{"compound": "Sc2CrIrO8", "space_group": "Cmmm, orthorhombic", "method": "r2SCAN", "volume of the conventional unit cell (Z = 2) [Å³]": 265.4}
{"compound": "Al2GeSiTe6", "space_group": "P-31m, trigonal", "method": "r2SCAN+rVV10", "volume of the conventional unit cell [Å³]": 275.9, "number of formula units Z": 1}
{"compound": "CaSc2ZrO6", "space_group": "R3, rhombohedral", "method": "r2SCAN+D3(BJ)", "volume of the conventional unit cell (hexagonal axes, 30 atoms) [Å³]": 371.6}
{"compound": "BaSnF6", "space_group": "R-3m, rhombohedral", "method": "PBEsol+D3", "volume of the conventional unit cell (hexagonal axes) [Å³]": 359.8, "number of atoms in the cell": 24}
{"compound": "Sc6SiGeC2", "space_group": "Fm-3m, cubic", "method": "SevenNet-0 (machine-learned potential)", "volume of the conventional unit cell [Å³]": 686.2, "number of formula units Z": 4, "volume per atom [Å³]": 17.16}
{"compound": "LaZr2Pb", "space_group": "Cmcm", "method": "WC", "volume of the conventional unit cell (16 atoms) [Å³]": 440.6}
{"compound": "Pd3In", "space_group": "Pm-3m, cubic", "method": "LDA", "volume of the conventional unit cell [Å³]": 60.97, "number of formula units Z": 1, "volume per atom [Å³]": 15.24}
{"compound": "Ag3Mn3VS8", "space_group": "R-3m, rhombohedral", "method": "HISS", "volume of the conventional unit cell (hexagonal axes) [Å³]": 852.2, "number of atoms in the cell": 45}
{"compound": "CsCl-type RuGa", "method": "PBEsol", "volume of the conventional unit cell (2 atoms) [Å³]": 26.72}
{"compound": "Ti3Nb2Cu", "space_group": "P4/mmm, tetragonal", "method": "r2SCAN", "volume of the conventional unit cell [Å³]": 98.03, "number of atoms in the cell": 6}
{"compound": "NaFeAs", "space_group": "P4/nmm, tetragonal", "method": "PBEsol", "volume of the conventional unit cell [Å³]": 102.4, "number of atoms in the cell": 6}
{"compound": "Sn3HfO8", "space_group": "C2/m, monoclinic", "method": "PET-OMat-S+D3(BJ) (machine-learned potential)", "volume of the conventional unit cell [Å³]": 299.1, "number of atoms in the cell": 24}